First-principles data

We ran r²SCAN on CaAu11Sn (C2/m) and found that its formation energy relative to the convex hull is 53 meV/atom, its E<sub>coh</sub> is 3.48 eV per atom, its density of states at the Fermi energy is 0.27 per eV per atom, its unenhanced Sommerfeld coefficient γ is 8.2 mJ/(mol K²), its ρ is 15.21 g/cm3 and its DFT+SOC formation energy is -0.174 eV per atom.

When TmRuSi (Pnma) is calculated with r²SCAN, the formation energy relative to the convex hull is 0.0 meV/atom, the density of states at the Fermi energy is 0.72 per eV per atom, the unenhanced Sommerfeld coefficient γ is 5.07 mJ/(mol K²) and the ρ is 9.57 g/cm3.

When TaNbSi<sub>2</sub>Sb<sub>2</sub> (P4mm) is calculated with r²SCAN, the formation energy relative to the convex hull is 33 meV/atom, the E<sub>coh</sub> is 5.19 eV per atom, the density of states at the Fermi energy is 0.17 per eV per atom, the unenhanced Sommerfeld coefficient γ is 2.40 mJ/(mol K²), the ρ is 8.70 g/cm3 and the DFT+SOC formation energy is -0.390 eV per atom.

We ran r²SCAN on LaPdSi<sub>2</sub> (Cmcm) and found that its formation energy relative to the convex hull is 16 meV/atom, its E<sub>coh</sub> is 5.24 eV per atom, its density of states at the Fermi energy is 0.37 per eV per atom, its unenhanced Sommerfeld coefficient γ is 3.52 mJ/(mol K²) and its ρ is 6.35 g/cm3.